We ran DFT (r2SCAN) on ScNbFe2 (space group P4/mmm, tetragonal) and found that its states at the Fermi level is 0.32 per eV per atom.
We ran DFT-PBEsol on Li2MgGeSe3S (space group P1, triclinic) and found that its lowest optical phonon at the zone centre (negative if imaginary) is 66.47 cm⁻¹, its mean electronic relative permittivity is 5.258 and its long-wavelength refractive index (mean over directions) is 2.293.
When a sheet of MnGeS4 (space group C2/m) (2 layers) is calculated with DFT (LDA), the cleavage energy is 0.34 J/m².
We ran DFT (r2SCAN) on YMg3Ag2 (space group C2/m, monoclinic) and found that its absorption of a small sphere in water (400 to 700 nm) is 20 μm²/μm³ and its absorption of a small sphere in water (700 to 1350 nm) is 4.1 μm²/μm³.
When ScGaN2 (space group R-3m) is calculated with GW (G0W0 from HSE06), the computed band gap is 2.83 eV.
We ran DFT (r2SCAN) on Pr6MoO12 (space group R-3) and found that its nearest neighbours (Mo–O) is 1.95 Å and its nearest neighbours (Pr–O) is 2.32 Å.
When Zr5In3Ga (space group P63/mcm) is calculated with DFT (r2SCAN), the volume is 21.8 Å³ per atom.
When RbSbO2 (space group P3121) is calculated with DFT (r2SCAN), the density is 5.09 g/cm³ and the cohesive energy is 3.83 eV/atom.